First-principles data

| formula | space group | system | theory | calculated band-gap energy [eV] | expt. |
|---|---|---|---|---|---|
| CsLiZnTe2 | I-4m2 | - | r²SCAN+rVV10 | 2.07 | - |
| Ti2TaZn6 | P6/mmm | (10-10) facet, 6.3 Å thick film | HSEsol | 0.00 | - |
| Cd3S2Se | Fdd2 | (010) surface, 6.3 Å film | HSE12 | 2.92 | - |
| Zr2CH2 | P-3m1 | - | r²SCAN | 0.00 | - |
| lime (CaO) | - | -1.6% [110] uniaxial strain | r²SCAN+D3(BJ) | 4.14 | unstrained CaO (NaCl type, Fm-3m): band gap 7.0 eV (approximate value) |
| Mo5Ru | P4/mmm | at the lattice parameters of Ta5Ru | HSE | 0.00 | - |
| RbSrInCl6 | P-31c | - | HSE | 5.34 | - |
| Si2B2O7 | C2 | NSP calculation | r²SCAN | 5.87 | - |